DFT results

formula  space group  theory  remark  result
Mo2TeSe3  P21/m  r2SCAN+rVV10  -  magnetic moment 0.00 μB per formula unit
tetragonal Ba-Eu-Y compound BaEu₄Y₄  No. 139  r2SCAN  another spin order may be lower  total spin moment 32.48 μB/formula unit
hexagonal Co-Pt compound CoPt₅  No. 189  PBEsol  another spin order may be lower  total spin moment 4.01 μB/formula unit
GdNi  Cmcm  vdW-DF-cx  in its own antiferromagnetic order  magnetic moment 0.00 μB per formula unit
orthorhombic MgSr₃GeN₄  No. 52  r2SCAN  -  total spin moment 0.00 μB/formula unit
Ruddlesden–Popper Cr₃Sr₄O₁₀  -  PBEsol  not the ground state  total spin moment 5.91 μB/formula unit
trigonal TiP₂O₆  No. 163  r2SCAN+rVV10  -  total magnetic moment per formula unit 0.00 μB
tetragonal praseodymium iron silicide (PrFeSi)  No. 129  r2SCAN  doubtful: the cell isn't fully relaxed; other calculations of this phase find no net moment  total magnetic moment 5.26 μB per formula unit
triclinic lithium cobalt oxide (LiCo₆O₇)  No. 1  r2SCAN+U  -  net magnetic moment 1.00 μB/formula unit
monoclinic barium zirconium molybdenum oxide (Ba₃Zr₂MoO₉)  No. 12  r2SCAN+U  -  total spin moment per formula unit 0.00 μB
monoclinic V-Pd-Pt compound V₂Pd₃Pt₄  No. 12  r2SCAN  -  total spin moment 0.00 μB/formula unit
hexagonal Li-Sr-Cd compound LiSrCd₄  No. 191  r2SCAN  -  total spin moment 0.00 μB per formula unit
orthorhombic Mn₄NaSbO₇  No. 36  PBE+U  -  magnetic moment per formula unit 0.00 μB
tetragonal Mn-Os compound Mn₇Os  No. 139  MS-B86bl  another spin order may be lower  total spin moment 1.36 μB per formula unit
Mn3GeS4  Pm-3m  r2SCAN+rVV10  -  total spin moment 0.00 μB/formula unit
AgNbN2  R-3m  r2SCAN+rVV10  -  total spin moment 0.00 μB/formula unit